compound, space group, case, functional, electronic heat capacity coefficient γ [mJ/(mol K²)]
Ca2Rh3Zn, R-3m, -1% uniaxial strain along [0001], PBEsol+DMFT, 8.628
V2Pt3S4Se6, P3m1, -1.5% biaxial strain in the (0001) plane, PBEsol+DMFT, 85.25
HfMo3N4, Pm-3m, -, PBEsol+DMFT, 17.328
Ta6VFe, Pmmm, -, PBEsol+DMFT, 22.544
Ni2PTe2, P63/mmc, "two-dimensional (2D) nanosheet, 2 layers", PBEsol+DMFT, 7.005
Mn2GaSi, P4/mmm, on the lattice of Mn2AlSi, PBEsol+DMFT, 27.044
HfVMo2N4, P3m1, -, PBEsol+DMFT, 15.664
dicobalt silicide (Co2Si), Fm-3m, on the lattice of Ir2Si, PBEsol+DMFT, 27.204
HfNb3Co8Ru4, Pm-3m, -, PBEsol+DMFT, 223.8
TaTi5Fe4Cu2, I4/mmm, -, PBEsol+DMFT, 28.37
CoNi2, -, "(001)-oriented slab, about 12 Å thick ({111} on the underlying cubic axes)", PBEsol+DMFT, 83.67
Ti2GaC MAX phase, -, -1.2% uniaxial strain along [0001], PBEsol+DMFT, 3.404
TiNiP, P63/mmc, -, PBEsol+DMFT, 7.617
Ti2WCo3Ge3, Amm2, -, PBEsol+DMFT, 23.751
YNiCuCd, R3m, -, PBEsol+DMFT, 6.212
Zr6MnPb2, P-62m, -, PBEsol+DMFT, 29.232
Hf4Ni4BiSb3, Amm2, -, PBEsol+DMFT, 15.28
ScTi2Si2, P4/mbm, -, PBEsol+DMFT, 16.335
AlIrCo4, F-43m, -, PBEsol+DMFT, 109.98
LaFeSi2, P21/m, -, PBEsol+DMFT, 5.004
Fe7Ni3, C2/m, +2% uniaxial strain along [001], PBEsol+DMFT, 214.2
NiSn, P63/mmc, -, PBEsol+DMFT, 2.942
Hf4NbC4, I4/m, -, PBEsol+DMFT, 11.448
NbMnRuAl, F-43m, -, PBEsol+DMFT, 23.360